Calculated properties

Formula & Symmetry & System & Theory & WF [eV] \\
\hline
NiW₂B₂ & Immm, No. 71 & (010) surface plane, no spin & DFT-r2SCAN & 5.13 \\
Bi₄Pt₂Rh & - & (001) surface slab, about 12 Å thick (on the ordered crystal's own axes), with Sn for the outermost Bi & DFT-PBEsol & 4.38 \\
GaZr₃ & I4̄, No. 82 & (110) surface plane & DFT-r2SCAN & 3.59 \\
SmCu2Ge2 & I4/mmm & (101) surface, ending in Cu over Ge & DFT-r2SCAN & 4.80 \\
CoFeMn₂P₂ & Pmc2₁, No. 26 & (010) surface plane & DFT-r2SCAN & 3.97 \\
InAu₂Sm & Fm3̄m, No. 225 & (100) surface plane, top layer SmIn, then 2 Au & DFT-r2SCAN & 3.39 \\
D022 Ni₃V & I4/mmm, No. 139 & (001) surface plane, top layer 2 Ni, then VNi & DFT-r2SCAN & 4.51 \\
Ir₃VHf₂ & R3̄m, No. 166 & (011̄2) surface plane & DFT-r2SCAN & 4.08 \\
SnPt₃Sc₂ & P3̄m1, No. 164 & (101̄0) surface plane, 4.0 Å film & vdW-DF3-opt2 & 4.04 \\
Zr4SbAsP2 & P-6m2 & (10-10) surface, ending in As (out of Zr2As) over 2 Zr (out of Zr2Sb) and 2 P & DFT-r2SCAN & 4.04 \\
Bi₂FeGd₆ & P6̄2m, No. 189 & (112̄0) surface plane, top layer 2 Gd, then FeBi₂ & r2SCAN+rVV10 & 3.12 \\
PtYP & P6̄m2, No. 187 & (101̄1) surface plane, top layer P, then Y & DFT-r2SCAN & 3.92 \\